Calculated properties

crystal; space group; theory; result
monoclinic copper indium gallium selenide (Cu3In2GaSe6); C2, no. 5; r2SCAN; "electron DOS mass m_de 0.044 mₑ; effective conduction band density of states (300 K) 2.3e+17 cm⁻³; ΔE to next CB 1.39 eV; hole eff. mass 0.80 mₑ; m_dh* 1.5 mₑ; effective valence band density of states (300 K) 4.4e+19 cm⁻³"
Ag2ZrTeO6; Fm-3m; r2SCAN; "electron DOS mass m_de 0.34 mₑ; effective conduction band density of states (300 K) 5.1e+18 cm⁻³; ΔE to next CB 1.89 eV; hole eff. mass 3.0 mₑ; m_dh* 5.9 mₑ; effective valence band density of states (300 K) 3.6e+20 cm⁻³"
monoclinic rubidium calcium uranium selenide (Rb3Ca2USe6); C2/m, no. 12; r2SCAN+rVV10; "electron DOS mass m_de 7.1 mₑ; effective conduction band density of states (300 K) 4.7e+20 cm⁻³; energy offset of the next same-spin conduction band 0.00 eV; m_dh* 22 mₑ; effective valence band density of states (300 K) 2.5e+21 cm⁻³; separation of the two highest valence bands in the VBM spin channel 0.28 eV"
triclinic Cu2CoMn3(PO4)6; P1, no. 1; r2SCAN+U; "electron DOS mass m_de 3.5 mₑ; effective conduction band density of states (300 K) 1.7e+20 cm⁻³; energy offset of the next same-spin conduction band 0.10 eV; exchange splitting between the conduction band minima of the two spin channels 0.55 eV; hole eff. mass 4.3 mₑ; m_dh* 3.7 mₑ"
trigonal rubidium manganese gallium fluoride (RbMnGaF6); P312, no. 149; r2SCAN+U; "electron DOS mass m_de 0.37 mₑ; effective conduction band density of states (300 K) 5.6e+18 cm⁻³; energy offset of the next same-spin conduction band 3.55 eV; exchange splitting between the conduction band minima of the two spin channels 0.25 eV; hole eff. mass 43 mₑ; m_dh* 23 mₑ"
Ba2SeS; R-3m; r2SCAN+rVV10; "electron DOS mass m_de 1.1 mₑ; effective conduction band density of states (300 K) 2.7e+19 cm⁻³; ΔE to next CB 2.80 eV; hole eff. mass 0.96 mₑ; m_dh* 2.0 mₑ; effective valence band density of states (300 K) 7e+19 cm⁻³"
trigonal rubidium americium vanadium oxide (Rb3AmV2O8); P-3m1, no. 164; r2SCAN; "electron DOS mass m_de 8.4 mₑ; effective conduction band density of states (300 K) 6.1e+20 cm⁻³; energy offset of the next same-spin conduction band 1.02 eV; exchange splitting between the conduction band minima of the two spin channels 1.22 eV; hole eff. mass 6.7 mₑ; m_dh* 13 mₑ"
rhombohedral YHBr2; R3m, no. 160; r2SCAN+rVV10; "electron DOS mass m_de 5.0 mₑ; effective conduction band density of states (300 K) 2.8e+20 cm⁻³; ΔE to next CB 0.19 eV; hole eff. mass 1.3 mₑ; m_dh* 1.6 mₑ; effective valence band density of states (300 K) 5.1e+19 cm⁻³"